Calculated properties

1. Mn$_2$Ni$_8$Ga$_3$Al$_2$Si (R3m): Meep, on r²SCAN photomask dense-line image contrast 96.0 %, mask's best-focus shift between two pitches 5.8 nm